DFT results

Compound; Theory; Remark; Result
P63/mcm Sc5Si3(10-10) on Pm-3m BaNbO3(110); r2SCAN+rVV10; -; "work of separation 2.24 J/m²; shortest distance across 2.02 Å; contact potential 0.12 eV"
Ni(111) deposited on bixbyite-type Y₂O₃(110); r2SCAN+rVV10; this method failed a lab check: a work of adhesion's change between two substrates; "work of separation 1.53 J/m²; work of adhesion (at most twice the metal's surface energy) 1.53 J/m²; contact angle 112 degrees"
Ga₂O₃(011̄2) [R3̄c] covered by InBO₃(101̄1) [R3̄c]; r2SCAN+rVV10; -; "work of separation 1.32 J/m²; shortest distance across 1.95 Å; interface dipole -0.121 eV"
ZnSnF₆(112̄0) [R3̄] covered by LiNbO₃(112̄0) [R3c]; r2SCAN+rVV10; -; "work of separation 0.98 J/m²; shortest distance across 1.90 Å; interface dipole -1.34 eV"